Q: What does r2SCANh give for Na2O2 (space group P-62m)?
A: The cell volume V (Z = 3) is 144.2 Å³ and the volume per atom is 12.02 Å³.

Task: estimate the SG4 result for HgScAu (space group P63/mmc).
Answer: volume of the unit cell (6 atoms) 115.7 Å³ and volume per atom 19.29 Å³

Task: estimate the r2SCAN result for VRuSi (space group I4mm).
Answer: unit-cell volume 75.99 Å³ and number of atoms in the cell 6

Q: What does HSE12 give for La2YO3 (space group C2/m)?
A: The volume of the conventional unit cell is 189.1 Å³ and the number of atoms in the cell is 12.

Task: estimate the r2SCAN+U+rVV10 result for NaCuCl3 (space group P-1).
Answer: cell volume V 223.3 Å³, number of atoms in the cell 10 and volume per atom 22.33 Å³

Task: estimate the PET-OMAD-S (machine-learned potential) result for Zr6C (space group P-31m).
Answer: volume of the unit cell (Z = 1) 141.4 Å³

Task: estimate the r2SCAN result for triple perovskite barium cobalt niobate.
Answer: unit-cell volume (Z = 1) 205.1 Å³ and volume per atom 13.67 Å³

Task: estimate the r2SCAN result for WMn4Ni8Cd8 (space group P4/m).
Answer: unit cell volume (Z = 1) 351.3 Å³